| compound | symmetry | method | remark | result | experiment |
|---|---|---|---|---|---|
| Au7Zn2Ga2 | Imm2 | r²SCAN | - | mean Bader charge (Au) -0.39 e; mean Bader charge (Zn) 0.64 e; mean Bader charge (Ga) 0.71 e | - |
| Ge$_{2}$S$_{3}$ | R$\bar{3}$ | DFT-LDA | doubtful: it relaxed to a cell whose proportions differ from the given one's by over 8% | elastic constant C33 66.45 GPa; elastic constant C44 35.53 GPa; Poisson's ratio (Hill average) 0.329 | Ge2S3 (amorphous): Poisson's ratio = 0.244 (glass) |